DFT results

Crystal & Symmetry & Method & Remark & Result \\
\hline
Y2Au & Pnma & r2SCAN meta-GGA & - & volume of the unit cell 317.2 Å³; number of formula units Z 4 \\
Ba8Ir4Al3Ga & R3m & HSE06 hybrid DFT & - & volume of the unit cell (hexagonal axes) 1798 Å³; number of formula units Z 3; volume per atom 37.45 Å³ \\
C17H17I2N2P & P-1 & r2SCAN+rVV10 & - & volume of the unit cell 890.8 Å³; number of atoms in the cell 78 \\
FeSbO4 & I41md & r2SCAN meta-GGA & - & volume of the unit cell (Z = 4) 265.0 Å³ \\
KNaMnF4 & P4/mmm & PBE+U & - & volume of the unit cell (Z = 2) 227.5 Å³ \\
K2CaCuCl5 & Cmc21 & r2SCAN+rVV10 & - & volume of the unit cell 904.0 Å³; number of formula units Z 4 \\
Cd2Ge2Sb3P & C2 & r2SCANh & - & volume of the unit cell 460.3 Å³; number of atoms in the cell 16 \\
Mn3HgS4 & Pmm2 & r2SCAN meta-GGA & not the ground state & volume of the unit cell 185.6 Å³; number of formula units Z 1 \\
rocksalt scandium arsenide & Fm-3m & GGA-PBEsol & - & volume of the unit cell (8 atoms) 158.9 Å³ \\
ZrTi3Se12 & Cm & r2SCAN+D3(BJ) & - & volume of the unit cell 709.5 Å³; number of atoms in the cell 32 \\
Ni2InSb & Pmma & GGA-PBE & - & volume of the unit cell (Z = 2) 140.9 Å³; volume per atom 17.61 Å³ \\
Fe2P-type Mn2P & P-62m & r2SCAN meta-GGA & - & volume of the unit cell (Z = 3) 112.0 Å³ \\
Fe7Pt8Ni & Cmmm & SevenNet-0 (machine-learned potential) & - & volume of the unit cell (32 atoms) 447.1 Å³ \\
Y2Ir5P2 & R-3m & r2SCAN meta-GGA & - & volume of the unit cell (hexagonal axes) 895.9 Å³; number of atoms in the cell 54 \\
Co2Sn3S3 & R-3 & r2SCAN meta-GGA & - & volume of the unit cell (hexagonal axes) 1808 Å³; number of atoms in the cell 96 \\
RbLaCu2As2 & P-3m1 & r2SCAN meta-GGA & - & volume of the unit cell (Z = 1) 145.1 Å³ \\
MgO (magnesia) & P42/mnm & GGA-PBEsol & - & volume of the unit cell (Z = 4) 101.4 Å³ \\
Cu2SnGeO6 & Pmm2 & rVV10 & not the ground state & volume of the unit cell 125.9 Å³; number of formula units Z 1; volume per atom 12.59 Å³ \\
Pd2HgTl & Fm-3m & GGA-PBEsol & - & volume of the unit cell (16 atoms) 281.8 Å³; volume per atom 17.61 Å³ \\
HgSc4As4Se & R3m & r2SCAN meta-GGA & - & volume of the unit cell (hexagonal axes, 30 atoms) 854.6 Å³ \\
In7V8WO32 & C2/m & HSEsol & - & volume of the unit cell (Z = 2) 1265 Å³; volume per atom 13.18 Å³ \\
TaV2Pd9 & P-3m1 & GGA-PBEsol & - & volume of the unit cell 173.8 Å³; number of atoms in the cell 12 \\
AgBi3 & P-1 & r2SCAN+rVV10 & - & volume of the unit cell 1479 Å³; number of atoms in the cell 48 \\
C8H7BrO2Ru & P-1 & r2SCAN+D3(BJ) & - & volume of the unit cell (Z = 2) 450.3 Å³; volume per atom 11.85 Å³ \\